1. C2SbY3 (space group P6_3/mmc): r2SCAN CIE L* 74, a* value -3, CIELAB yellow-blue coordinate b* 10, CIELAB chroma C* 10
2. CaF6Sn (space group R-3): HSE06 computed bandgap 8.15 eV